Simulation summary

SrCuSb (101̄0) (P6₃/mmc, No. 194), outermost layer Cu (out of CuSb), subsurface Sb (out of CuSb) and 2 Sr; r2SCAN+rVV10; vertical relaxation of surface copper (negative towards the centre of the slab): -0.40 Å
Fe5Zn2Al (I4/mmm); DFT-r2SCAN; magnitude of the Al quadrupole coupling constant: 1.22 MHz; max. NQR freq. (Al): 0.367 MHz
LiBaGaF₆ (P312, No. 149); DFT-r2SCAN; effective hole mass parallel to the ab plane: 5.8 m_e; effective hole mass along the crystallographic c axis: 5.4 m_e
Zn₁₆AsSe₁₅ (Cm, No. 8); r2SCANh; average volume per atom: 22.7 Å^3/atom
LaAuGa6 (P4/mmm); DFT-r2SCAN; shortest Ga–Ga bond length: 2.43 Å; nearest-neighbour bond length d(Au–Ga): 2.64 Å; nearest-neighbour bond length d(La–Ga): 3.37 Å
amorphous Si67N23H10 at 2.348 g/cm³; r2SCAN+rVV10 (remark: a learned potential made the glass); Cahill-Pohl lower limit to the thermal conductivity at 300 K: 1.2 W/(m·K); Cahill–Pohl κ_min(T → ∞): 1.5 W/(m·K); v_L: 7.83 km s⁻¹; shear-wave velocity V_S: 4.62 km s⁻¹
Ca2Pt4CuAs3 (P-4m2); DFT-r2SCAN; average Bader volume per Ca atom: 13.6 Å3; average Bader volume per Pt atom: 22.9 Å3; average Bader volume per Cu atom: 13.5 Å3; average Bader volume per As atom: 18.0 Å3
TiPtZnIn (F4̄3m, No. 216); optB88-vdW; calculated bandgap: 0.00 eV
IrSiTe (P2₁/c, No. 14), electron carriers; r2SCAN+SOC (remark: The undoped crystal's own electrons and holes change the coefficient by 10 μV/K or more up to 10¹⁸ per cm³ at 900 K, and the second set's often at heavier doping and lower temperature too. Those values hang on the gap, and on giving electrons and holes the same relaxation time. r2SCAN usually makes a gap too narrow. HSE06 gives these bands a gap of 1.51 eV); peak τ-scaled power factor σS²/τ at 300 K: 25 ×10¹⁰ W/(m K² s); peak τ-scaled power factor σS²/τ at 600 K: 53 ×10¹⁰ W/(m K² s); peak τ-scaled power factor σS²/τ at 900 K: 66 ×10¹⁰ W/(m K² s)
Li₆Sr₃Ta₂O₁₁ (Pmma, No. 51), at T = 300 K; DFT-r2SCAN; κ_lat: 2.4 W/(m·K); κ_L (isotopically pure): 2.5 W/(m·K); κ_ph with boundary scattering for 100 nm grains: 2.0 W/(m·K); lattice thermal diffusivity α_L: 0.89 mm²/s; heat capacity at constant volume (C_v): 2.75 MJ/(m³ K); heat-capacity-weighted anharmonic linewidth-to-frequency ratio in percent: 4.6
Hf3TiN2 (Pm); DFT-r2SCAN; ⟨γ⟩_Wulff: 2.236 J/m^2; area fraction of the dominant facet family in the Wulff shape: 27 %; flatness of the equilibrium crystal shape: 1.07; crystal elongation from the Wulff construction: 1; ECS sphericity: 0.94; formation energy at a particle size of 5 nm: -1.094 eV atom⁻¹
C10H18Al2N2O12 (C2); r2SCAN+rVV10; electron effective mass m*: 5.10 m_e
Tl2Sn2Se3 (C2/m); r2SCAN+rVV10; D(E_F): 0.001 per eV per atom
AgYCu4O8 (I-4), temperature: 300; Boltzmann equation in PET-MAD, on a structure that the potential relaxed and DFT didn't; Tr(κ_L)/3 at 300 K (BTE, ML interatomic potential): 4.13 W/(m·K); lattice thermal conductivity along the most conductive direction at 300 K from the Boltzmann transport equation with a machine-learned potential: 4.94 W/(m·K); smallest principal value of the MLIP-based BTE lattice thermal conductivity tensor at 300 K: 3.72 W/(m·K); max/min LTC anisotropy at 300 K (MLIP-BTE): 1.33; isotropic average of κ_l at 300 K in the absence of isotopic disorder (MLFF-based Boltzmann transport calculation): 4.14 W/(m·K); MLIP-predicted mean relative line width of the phonon modes at 300 K from the Peierls-Boltzmann equation: 1.89 %
Sr₂UO₅ (P2₁/c, No. 14); DFT-r2SCAN; formation energy from the elements: -3.40 eV atom⁻¹ [observed: formation enthalpy = -2635.6 kJ/mol (298 K)]
CoPt₃O₈ (R3̄m, No. 166); r2SCAN+rVV10; electron density-of-states effective mass: 10 m_e; N_C (300 K): 8.3e+20 cm^-3; energy difference from the first conduction band to the next with the same spin: 0.96 eV; hole effective mass: 2.6 m_e; valence-band density-of-states effective mass: 5.4 m_e; effective density of states in the valence band at 300 K: 3.2e+20 cm^-3
Na₂CuMnCl₆ (P1, No. 1); r2SCAN+U; energy above hull (E_hull): 37 meV per atom; density: 2.56 g/cm^3
TaN (101̄1) [P6̄2m]/HfZrO₄ (001) [P1̄] [baddeleyite (001)] interface; r2SCAN+rVV10; shortest distance across the interface: 1.95 Å; interface dipole potential step ΔV: 0.107 eV
Na₆CoCl₈ (R3̄m, No. 166); r2SCAN+U; average Bader charge of Na: 0.88 e; average Bader charge of Co: 1.28 e; average Bader charge of Cl: -0.82 e
Ba₂SrO₃ (Immm, No. 71), nitrogen substitutional on oxygen, 2d site at (0.5, 0, 0.5); r2SCAN with HSE06 band edges; (-/0) level relative to the valence band maximum: 2.21 eV; (-/0) level's depth below the conduction band minimum: 1.33 eV
HfPd₆Pt (P4/mmm, No. 123); DFT-r2SCAN; nearest-neighbour bond length d(Hf–Pd): 2.78 Å; shortest Pd–Pd bond length: 2.78 Å; nearest-neighbour bond length d(Pd–Pt): 2.78 Å
La2PdO5 (I4/m); DFT-r2SCAN; La-5d N(E_F) per eV per La atom: 0.064; La-4f N(E_F) per eV per La atom: 0.020; Pd-4d N(E_F) per eV per Pd atom: 1.00; O-2p N(E_F) per eV per O atom: 0.29
Cd₄S₂SeTe (R3m, No. 160), +0.75% strain applied along the [11̄00] axis; DFT-HSE06; calculated bandgap: 0.76 eV
InTa₂S₄ (Imm2, No. 44); DFT-r2SCAN; indium 5s occupation number per atom: 1.7; mean energy of the filled indium 5s states measured from the Fermi level: -3.60 eV; indium 5p occupation number per atom: 1.1; tantalum 5d occupation number per atom: 3.9; sulfur 3p occupation number per atom: 4.5; mean energy of the filled sulfur 3p states measured from the Fermi level: -3.78 eV